| Formula | Symmetry | System | Method | Redness a* less yellowness b* |
|---|---|---|---|---|
| rhombohedral Ca₂ZnAl₃ | R-3m, rhombohedral | wavelength: 633, thickness: 10 | GGA-PBEsol | -5 |
| tetragonal Li₂AuSn₂ | I4₁/amd, tetragonal | - | r²SCAN | 14 |
| tetragonal Mg₂IrSn₂ | I4₁/amd, tetragonal | - | r²SCAN | -1 |